## monoclinic Ga2O3, C–N complex (CO–NO)
HSE06 results
remark: the host may rearrange around C_O(+2)
complex binding energy for (C_O–N_O) (q = +1) formed from C_O (q = +2) + N_O (q = -1) (energy released on pairing): 2.71 eV

## monoclinic HfO2 (P21/c, #14), Sn–Sr complex (SnHf–SrHf)
r2SCAN results
remark: some electrons of Sn_Hf–Sr_Hf(-4) may be the host's own
complex binding energy for (Sn_Hf–Sr_Hf) (q = -4) formed from Sn_Hf (q = -2) + Sr_Hf (q = -2) (energy released on pairing): -0.58 eV

## InGaZnO4 (P2/m), Li on Zn's site next to a vacancy of Zn, an ordered alloy
HSE06 results
remark: the host may rearrange around Li_Zn–v_Zn(0)
complex binding energy for Fermi energy at mid-gap (energy released on pairing): -0.18 eV

## 4H-CSi, Cl–N complex (ClC–NC)
HSE06 results
complex binding energy for (Cl_C–N_C) (q = +3) formed from Cl_C (q = +2) + N_C (q = +1) (energy released on pairing): -0.70 eV
complex binding energy for (Cl_C–N_C) (q = +2) formed from Cl_C (q = +1) + N_C (q = +1) (energy released on pairing): 0.11 eV
complex binding energy for (Cl_C–N_C) (q = +1) formed from Cl_C (q = 0) + N_C (q = +1) (energy released on pairing): 0.31 eV
complex binding energy for (Cl_C–N_C) (q = 0) formed from Cl_C (q = -1) + N_C (q = +1) (energy released on pairing): 0.56 eV
complex binding energy for (Cl_C–N_C) (q = -1) formed from Cl_C (q = -1) + N_C (q = +1) + e⁻ (energy released on pairing): 0.64 eV

## zinc-blende InP (F-43m), N on P's site next to interstitial H
HSE06 results
complex binding energy for (N_P–H_i) (q = +1) formed from N_P (q = 0) + H_i (q = +1) (energy released on pairing): 1.25 eV
complex binding energy for (N_P–H_i) (q = 0) formed from N_P (q = 0) + H_i (q = +1) + e⁻ (energy released on pairing): 1.30 eV

## cubic In2O3, Zn–Zr complex (ZnIn–ZrIn)
PBE0 results
complex binding energy for (Zn_In–Zr_In) (q = +1) formed from Zn_In (q = 0) + Zr_In (q = +1) (energy released on pairing): 0.19 eV
complex binding energy for (Zn_In–Zr_In) (q = 0) formed from Zn_In (q = -1) + Zr_In (q = +1) (energy released on pairing): 0.48 eV

## α-quartz SiO2 (P3221), Zr on Si's site next to interstitial Cu
HSE06 results
complex binding energy for (Zr_Si–Cu_i) (q = +2) formed from Zr_Si (q = 0) + Cu_i (q = +2) (energy released on pairing): 0.47 eV
complex binding energy for (Zr_Si–Cu_i) (q = +1) formed from Zr_Si (q = 0) + Cu_i (q = +1) (energy released on pairing): 0.37 eV

## monoclinic O2Zr (P21/c, #14), C–Y complex (CO–YZr)
r2SCAN results
remark: the host may rearrange around C_O(+4)
complex binding energy for (C_O–Y_Zr) (q = +3) formed from C_O (q = +4) + Y_Zr (q = -1) (energy released on pairing): 1.16 eV